Simulation summary

r2SCAN+rVV10 gives Cu$_{6}$Sn$_{5}$(100) [C2/c] grown on Pt(111) [Fm$\bar{3}$m] a work of separation per unit area of 3.24 J m⁻², a shortest film–substrate distance of 2.50 Å and a contact potential difference V$_{CPD}$ of -1.22 eV.
r2SCAN+rVV10 gives ZnSiO$_{3}$(110) [C2/c] grown on HfO$_{2}$(111) [Fm$\bar{3}$m] a work of separation per unit area of 1.35 J m⁻², a shortest film–substrate distance of 1.90 Å and an interface dipole of 0.231 eV.
r2SCAN+rVV10 gives CdSe(110) [F$\bar{4}$3m] grown on As$_{2}$Se$_{3}$(010) [P2$_{1}$/c] a work of separation per unit area of 0.33 J m⁻², a shortest film–substrate distance of 3.16 Å and an interface dipole of 0.41 eV.
r2SCAN+rVV10 gives Li(110) [Im$\bar{3}$m] grown on B$_{6}$P(10$\bar{1}$1) [R$\bar{3}$m] (remark: this method failed a lab check: work of separation) a work of separation per unit area of 2.94 J m⁻².
r2SCAN+rVV10 gives YGe(010) [Cmcm] grown on W(111) [Im$\bar{3}$m] a work of separation per unit area of 3.40 J m⁻², a shortest film–substrate distance of 2.58 Å and a contact potential difference V$_{CPD}$ of -1.64 eV.
r2SCAN+rVV10 gives ZrB$_{12}$(110) [Fm$\bar{3}$m] grown on RuAl(110) [Pm$\bar{3}$m] a work of separation per unit area of 5.11 J m⁻², a shortest film–substrate distance of 2.07 Å and a contact potential difference V$_{CPD}$ of -0.31 eV.
r2SCAN+rVV10 predicts that F-43m BP(110) on Pna21 CdP2(100) has a work of separation per unit area of 0.71 J m⁻², a shortest film–substrate distance of 2.07 Å and an interface dipole of 1.31 eV.
r2SCAN+rVV10 predicts that MgO(100) [Fm$\bar{3}$m] grown on MoO$_{3}$(100) [Pnma] has a work of separation per unit area of 0.306 J m⁻², a shortest film–substrate distance of 2.33 Å and an interface dipole of -1.32 eV.
r2SCAN+rVV10 gives W(110) [Im$\bar{3}$m] grown on ZnTe(110) [F$\bar{4}$3m] (remark: this method failed a lab check: work of separation) a work of separation per unit area of 1.76 J m⁻².
r2SCAN+rVV10 gives I4/mmm Dy2O2Te(101) on P63/mmc GaSe(0001) a work of separation per unit area of 0.429 J m⁻², a shortest film–substrate distance of 3.16 Å and an interface dipole of -0.790 eV.
r2SCAN+rVV10 predicts that P42/mnm MoO2(101) on C2/c Nb2O5(100) (remark: this method failed a lab check: work of separation) has a work of separation per unit area of 2.68 J m⁻².
r2SCAN+rVV10 predicts that HfO$_{2}$(210) (polar orthorhombic hafnia type) covered by Cu(001) (remark: this method failed a lab check: a work of adhesion's change between two substrates) has an interface separation energy of 1.23 J m⁻², a min(W$_{sep}$, 2γ_metal) of 1.23 J m⁻² and an equilibrium contact angle of 113 degrees.